DFT results

## Na2ScGaBr6 (space group R3)
r2SCAN+rVV10 results
effective mass of conduction electrons within the a–b plane: 2.9 m0
electron effective mass along [001]: 2.3 m0

## KTl2F7 (space group Cmmm)
DFT-r2SCAN results
me* along a: 0.39 m0
electron effective mass me* along the b direction: 0.48 m0
electron effective mass along [001]: 0.50 m0

## Mg2TaMoO6 (space group R3)
r2SCAN+U results
effective mass of conduction electrons within the a–b plane: 5.7 m0
electron effective mass along [001]: 3.4 m0

## C18H28N2Si2 (space group P-1)
r2SCAN+rVV10 results
conduction-band effective mass 11° off the ac-plane normal: 3.8 m0
electron effective mass at 4° from the a axis: 7.1 m0

## ZrHTeI (space group R3m)
r2SCAN+rVV10 results
effective mass of conduction electrons within the a–b plane: 1.1 m0
electron effective mass along [001]: 0.43 m0

## NiVO4 (space group Cm)
r2SCAN+U results
electron effective mass me* at 4° from c: 1.1 m0
electron effective mass me* along the b direction: 5.9 m0
effective mass of electrons at an angle of 4° to the normal of the (100) plane: 8.8 m0

## La2TaO4Cl3 (space group Pmmn)
DFT-r2SCAN results
me* along a: 0.54 m0

## Sr3CaBi2 (space group Ibam)
r2SCAN+rVV10 results
electron effective mass me* along the b direction: 0.53 m0
electron effective mass along [001]: 0.77 m0
me* along a: 0.79 m0

## Cs3Nd2TbTe6 (space group C2/m)
r2SCAN+rVV10 results
electron effective mass me* along the b direction: 0.41 m0
me* along a: 0.42 m0
conduction-band effective mass normal to the (001) plane: 0.63 m0

## SrInAlS4 (space group Cmcm)
r2SCAN+rVV10 results
electron effective mass along [001]: 0.19 m0
electron effective mass me* along the b direction: 0.42 m0
me* along a: 0.50 m0

## NaMnZr2F11 (space group C2/m)
r2SCAN+U results
electron effective mass along [001]: 2.1 m0

## TlBiMgBr6 (space group P-31c)
r2SCAN+rVV10 results
effective mass of conduction electrons within the a–b plane: 0.85 m0
electron effective mass along [001]: 1.1 m0